* orthorhombic VMgLiF7 (C2221, #20): r2SCAN+U unit cell volume 440.4 Å³, number of formula units Z 4
* lithium niobite (NbLiO2): rev-vdW-DF2 conventional cell volume (Z = 2) 76.40 Å³
* Bi15Sc16TaS48 (R3): DFT-r2SCAN unit-cell volume (hexagonal axes, 240 atoms) 5698 Å³
* rhombohedral AlScN2 (R-3m, #166): optB88-vdW unit-cell volume (hexagonal axes) 119.0 Å³, number of formula units Z 3
* hexagonal InCaGe (P63/mmc, #194): DFT-PBEsol unit cell volume (Z = 2) 139.1 Å³
* orthorhombic NiFeB (Fmmm, #69): DFT-PBEsol unit cell volume 205.5 Å³, number of formula units Z 8
* K2Ag2SnSe4 (Ibam): DFT-r2SCAN cell volume V 1026 Å³, number of atoms in the cell 36
* FeZn2Ag (P4/mmm): DFT-PBEsol unit cell volume 54.32 Å³, number of formula units Z 1
* rhombohedral Pb4GeSe2Te3 (R3m, #160): DFT-r2SCAN unit cell volume (hexagonal axes, Z = 3) 929.0 Å³
* monoclinic Lu2SiCl2 (C2/m, #12): SevenNet-l3i5+D3(BJ) (machine-learned potential) unit-cell volume (10 atoms) 238.7 Å³
* tetragonal Al5MoTi2 (I4/mmm, #139): DFT-PBEsol unit cell volume (Z = 2) 244.1 Å³
* hexagonal HgS (P63mc, #186): PET-OMat-S (machine-learned potential) unit cell volume (16 atoms) 431.8 Å³, volume per atom 26.99 Å³
* M'-YTaO4 (P2/c): r2SCAN+D4 volume of the unit cell 146.2 Å³, number of formula units Z 2
* Sn3PO4F3 (R3): DFT-PBEsol volume of the conventional unit cell (hexagonal axes) 565.8 Å³, number of atoms in the cell 33
* L12 SnPt3: DFT-r2SCAN cell volume V (4 atoms) 65.24 Å³, volume per atom 16.31 Å³
* rhombohedral ScPb2SbO6 (R3, #146): DFT-r2SCAN unit cell volume (hexagonal axes, 30 atoms) 403.5 Å³
* monoclinic Sn4Cu3Au (P2/m, #10): PW91 volume of the conventional unit cell (Z = 1) 164.2 Å³
* orthorhombic ordered Zn0.5Hg0.5Se0.5Te0.5 (Pmm2, #25): PET-OMat-S (machine-learned potential) unit cell volume (4 atoms) 120.0 Å³
* rhombohedral BN (R3m, #160): HSE06+D3 volume of the conventional unit cell (hexagonal axes, Z = 15) 172.5 Å³
* triclinic Nb2Sr2O7 (P-1, #2): DFT-r2SCAN cell volume 654.7 Å³, number of formula units Z 4
* triclinic Nb2Co3O8 (P-1, #2): DFT-HSE06 unit-cell volume 143.8 Å³, number of atoms in the cell 13
* orthorhombic PtCuAsS2 (Cmc21, #36): r2SCANh conventional cell volume (20 atoms) 347.4 Å³
* monoclinic RhBa6As2I3 (C2/m, #12): r2SCAN+rVV10 volume of the unit cell 952.6 Å³, number of atoms in the cell 24
* monoclinic WAs2O7 (C2, #5): r2SCAN+U unit cell volume (Z = 4) 586.0 Å³